formula  symmetry  system  theory  remark  result
tetragonal WMoRh2  I4/mmm  -  r2SCAN meta-GGA  -  bulk modulus 304 GPa
monoclinic Sr2Ti6O11N2  Cm  -  HSE06 hybrid DFT  -  calculated least direct gap 3.09 eV; calculated band gap with spin-orbit coupling 3.09 eV
β-MgSO4  -  Mg_i defect  r2SCAN with HSE06 band edges  further charges may be stable  zero phonon line (hole capture at charge 0) 4.06 eV; relaxation energy (hole capture at charge 0) 1.81 eV; mean phonon energy (hole capture at charge 0) 68 meV; lower bound on the Huang Rhys factor (hole capture at charge 0) 26.7; classical barrier to nonradiative capture (hole capture at charge 0) 0.70 eV; emission peak if radiative (hole capture at charge 0) 2.25 eV
monoclinic BiNbO4  Cm  -  MACE-MPA-0 (machine-learned potential)  -  lowest optical phonon at the zone centre (negative if imaginary) 34.78 cm⁻¹